Computed values

- AgGaTe2 [I-42d]: HSE net magnetic moment 0.00 μB per formula unit
- Ba6Sr4Ac2Cu3O6N6 [Immm]: r²SCAN (remark: the magnetic order is undecided) total magnetic moment 0.98 μB/formula unit
- orthorhombic BaNH [Cmcm]: r2SCAN+rVV10 net magnetic moment 0.00 μB per formula unit
- orthorhombic TcCo3P2 [Pmc2_1]: r2SCAN+rVV10 magnetic moment per formula unit 2.84 μB
- hexagonal BaAgGe [P6_3/mmc]: r²SCAN net moment per formula unit 0.00 μB
- monoclinic NaGeNbO5 [Cc]: r2SCAN+rVV10 total magnetic moment 0.00 μB/formula unit
- tetragonal GeNb4S4 [I4/mcm]: r²SCAN magnetic moment per formula unit 0.00 μB
- tetragonal PdPtS2 [P4_2/m]: r²SCAN net moment per formula unit 0.00 μB
- orthorhombic Li4Ca18Ni5Pd9N9 [Pmmm]: r²SCAN magnetic moment per formula unit 0.11 μB
- rhombohedral Na5ICl4 [R-3m]: r²SCAN net magnetic moment 0.00 μB/formula unit
- alpha-KGdW2O8: r²SCAN magnetic moment per formula unit 7.00 μB
- beta-In2Se3: optB86b-vdW total spin moment 0.00 μB per formula unit